DFT results

Compound	Symmetry	System	Method	Remark	E_form (E_F at midgap) [eV]
Mg2CdZnO4	I-42m	Zn vacancy, in the growth that favours it most	r2SCAN with HSE06 band edges	further charges may be stable	4.38
MgSeO4	Cmcm	Mg vacancy, in equilibrium with the phases into which the crystal would decompose	r2SCAN with HSE06 band edges	-	2.29
topaz-type Al₂GeO₄F₂	-	substitutional sulfur on the fluorine site (S_F), in the growth that favours it most	r2SCAN with HSE06 band edges	further charges may be stable	3.73
Rb₂GeS₃	No. 12	vacant sulfur site (Vac_S), site 4i at 0.39 0 0.59, in the growth that favours it most	r2SCAN+rVV10 with HSE06 band edges	further charges may be stable	0.72
BeHgS₂	No. 33	substitutional lithium on the mercury site (Li_Hg), in the growth that favours it most	r2SCAN with HSE06 band edges	-	-0.13
Al₅As₃S₃	No. 25	arsenic self-interstitial (Asᵢ), in the growth that favours it most	r2SCAN with HSE06 band edges	-	2.32
SrTeSe₂	No. 6	vacant selenium site (Vac_Se), site 2c at -0.01 0.25 0.65, in the growth that favours it most	r2SCAN+rVV10 with HSE06 band edges	further charges may be stable	1.14
TiIn₂O₅	No. 62	interstitial hydrogen (Hᵢ), in the growth that favours it most	r2SCAN with HSE06 band edges	-	0.00
InSc₃S₆	No. 146	vacant sulfur site (Vac_S), site 9b at 0.0 0.69 0.6, in the growth that favours it most	r2SCAN with HSE06 band edges	further charges may be stable	1.32
Ga₂InSb₃	No. 9	substitutional carbon on the antimony site (C_Sb), site 4a at 0.37 0.41 0.11, in the growth that favours it most	r2SCAN+rVV10 with HSE06 band edges	-	2.10
ordered Mg₀.₅Zn₀.₅Se	No. 31	selenium self-interstitial (Seᵢ), in the growth that favours it most	r2SCAN+rVV10 with HSE06 band edges	-	1.47
cristobalite-like GeSe2	I-42d	Al on Ge's site, in the growth that favours it most	r2SCAN+rVV10 with HSE06 band edges	further charges may be stable	0.03
SiS₂	No. 14	substitutional boron on the silicon site (B_Si), in the growth that favours it most	r2SCAN+rVV10 with HSE06 band edges	-	0.60
Tc3Se4I	P21/c	Se vacancy, site 4e at 0.3 0.6 0.26, in the growth that favours it most	r2SCAN+rVV10 with HSE06 band edges	-	1.77
Hf₂Al₂Ca₂O₉	No. 60	interstitial hydrogen (Hᵢ), in the growth that favours it most	r2SCAN with HSE06 band edges	further charges may be stable	1.18
ZrCuSiAs-type ZnLaAsO	-	substitutional aluminum on the zinc site (Al_Zn), in the growth that favours it most	r2SCAN with HSE06 band edges	-	1.16